First-principles data

According to r2SCAN + spin-orbit coupling, osmium disilicide (OsSi₂) (C2/m, monoclinic) (remark: The undoped crystal's own electrons and holes change the coefficient by 10 μV/K or more up to 10²⁰ per cm³ at 300 K, up to 10²⁰ at 600 K and up to 10²¹ at 900 K, and the second set's often at heavier doping and lower temperature too. Those values hang on the overlap, and on giving electrons and holes the same relaxation time. HSE06 gives these bands a gap of 0.24 eV) has a undoped conductivity over relaxation time (third, 300 K) of 6.9 ×10¹⁸ per Ω m s, a undoped conductivity over relaxation time (third, 600 K) of 9.7 ×10¹⁸ per Ω m s and a undoped conductivity over relaxation time (third, 900 K) of 13 ×10¹⁸ per Ω m s.